{"compound": "fluorite CaF2(111) on cubic CoSi2(111)", "method": "r²SCAN+rVV10", "remark": "this method missed its lab check", "static permittivity of the film along the normal": 6.92}